Simulation summary

We ran DFT (r2SCAN) on Ga2InGe3 in Ama2, no. 40 and found that its atomic volume is 22.7 Å3/atom.
We ran r2SCAN+D4 on ZrTe5 in Cmcm, no. 63 and found that its sliding barrier ΔE_slide is 2.95 meV Å⁻² and its sliding energy barrier (higher value if there are two interlayer gaps) is 2.95 meV Å⁻².
When Ir3HfBa4O12 in R-3m, no. 166 is calculated with DFT (r2SCAN), the mean Bader atomic volume of barium is 22.1 Å^3, the mean Bader atomic volume of hafnium is 9.7 Å^3, the mean Bader atomic volume of iridium is 11.6 Å^3 and the mean Bader atomic volume of oxygen is 12.3 Å^3.
When luzonite-type In0.25Ga0.75As (at T = 600 K) is calculated with r2SCAN+rVV10, the median mean free path of heat-carrying phonons is 110 nm, the median group velocity of heat-carrying phonons is 2.5 km/s and the median relaxation time of heat-carrying phonons is 38 ps.
When a substitutionally disordered alloy of CaxSr1−xSnO3 (x = 0.375) in Pnma, no. 62 is calculated with DFT (r2SCAN), the mixing energy per atom (ΔE_mix) is 10.3 meV/atom, the regular solution parameter Ω is 0.221 eV per shared site, the density is 6.07 g/cm^3 and the excess volume over the linear Vegard interpolation between end members is 0.2 %.
We ran PBEsol on HSE06 bands on conduction electrons in Al7BN8 in Cm, no. 8 and found that its μ_drift (300 K) is 280 cm²/Vs, its weighted mobility μw at 300 K is 95 cm²/Vs, its diffusion coefficient D at 300 K is 7.2 cm²/s, its carrier momentum relaxation time τm at T = 300 K is 76 fs, its percentage of resistivity due to acoustic-phonon scattering, rounded to the nearest 5 percent is 25 and its 300 K effective mass for conductivity calculations is 0.47 m_0.
We ran rev-vdW-DF2 on MgTe in P-3m1, no. 164 and found that its electron effective mass m* is 0.27 m_0.
When RbNaMnCl4 in P21/m is calculated with r2SCAN+U+rVV10, the electron effective mass m* is 0.55 m_0.
When the Sc_Si defect in 3C-SiC is calculated with DD-RSH-CAM (remark: further charges may be stable), the ZPL of the conduction-band-to-defect transition (initial charge state 0) is 1.67 eV, the Franck-Condon shift dFC for capture of an electron by a center of charge 0 is 0.49 eV, the average vibrational quantum for electron capture by a centre of charge 0 is 77 meV, the lower limit of the Huang-Rhys parameter for electron capture at q = 0 is 6.4, the classical electron capture barrier ΔEb (initial charge 0) is 0.71 eV and the emission maximum assuming radiative electron capture by a center of charge 0 is 1.18 eV.
We ran r2SCAN+U on FeCr2O4 in Cmcm (remark: has imaginary modes) and found that its lowest phonon frequency ω_min (imaginary shown as negative) is -39 cm⁻¹, its upper limit of the phonon spectrum is 680 cm⁻¹ and its highest zone-center longitudinal optical phonon frequency is 668 cm⁻¹.
When LaMnNi4 in Cmmm is calculated with DFT (r2SCAN), the ωp is 3.83 eV, the Fermi velocity vF (rms) is 3.60 ×10⁵ m/s, the ρ0λ product is 13.7 ×10⁻¹⁶ Ω m², the ħω_p,min is 3.54 eV, the largest intraband plasma frequency is 4.30 eV and the product of resistivity and electron mean free path along the most favourable axis is 11.2 ×10⁻¹⁶ Ω m².
We ran r2SCAN+rVV10 on HfCu2Rb2Te4 in C222, no. 21 and found that its effective mass of holes in the b direction is 0.48 m_0, its hole effective mass along the a axis is 1.2 m_0 and its hole mass parallel to the c-axis is 1.5 m_0.
We ran HSE12s on the SnNi2Sb(11-20) surface in P-6m2, no. 187 (film thickness 9.8 Å) (remark: doubtful: it includes the strain energy of another functional's geometry) and found that its surface energy per unit area is 1.31 J m⁻².
We ran hybrid DFT (HSE06) on CH5B9Br5Cs in P4/nmm, no. 129 and found that its calculated electronic band gap is 4.51 eV.
We ran r2SCAN+rVV10 on La5BaSb6 in C2/m, no. 12 and found that its density of states at the Fermi energy is 0.48 per eV per atom.
We ran DFT (r2SCAN) on La2Sr3N4 in C2/m, no. 12 and found that its principal EFG component Vzz at the La site is -34.5 ×10²¹ V/m², its asymmetry parameter of the electric field gradient at La is 0.50, its size of the La NMR quadrupolar coupling CQ is 172 MHz and its highest zero-field quadrupole resonance frequency of the La nuclei is 35.9 MHz.
When Sc3PtNa4O8 in C2/m, no. 12 is calculated with DFT (r2SCAN), the E_form is -2.56 eV per atom.
When Al5Cu5Ba2 in Amm2, no. 38 is calculated with DFT (r2SCAN), the ωp is 2.74 eV, the Fermi velocity vF (rms) is 4.16 ×10⁵ m/s, the ρ0λ product is 29.0 ×10⁻¹⁶ Ω m², the ħω_p,min is 2.60 eV, the largest intraband plasma frequency is 2.82 eV and the product of resistivity and electron mean free path along the most favourable axis is 27.8 ×10⁻¹⁶ Ω m².
When the In_Mg defect in AuMgF5 in P-1, no. 2 (1/4 substitution) is calculated with MS0, the net spin magnetisation per cell is 1.004 μB and the highest spin moment of any atom is 0.609 μB.
When the (101) surface of CuNb2O6 in C2/c is calculated with DFT (r2SCAN), the surface ionization potential is 7.97 eV.
When Ga4Cu2Pd3 in C2/m, no. 12 is calculated with DFT (r2SCAN), the shear modulus is 25.3 GPa, the Young's modulus E is 71.4 GPa, the Poisson's ratio (μ) is 0.41, the density is 9.45 g/cm^3, the B is 138 GPa and the Ranganathan–Ostoja-Starzewski anisotropy index is 5.6.
When Bi2CaO5 in P21/c, no. 14 is calculated with hybrid DFT (HSE06), the calculated smallest direct gap is 2.16 eV, the calculated Eg^SOC is 2.17 eV and the calculated Eg^dir (with SOC) is 2.17 eV.
We ran BEEF-vdW on PtNb in P2/m, no. 10 and found that its near-Fermi-level density of states (DOS, window half-width ≈ 0.2 eV) is 0.605 states/eV per atom.
When CaBe2P2 in P-3m1 is calculated with HSE06+SOC, the intrinsic Seebeck coefficient at 900 K is -31 μV/K.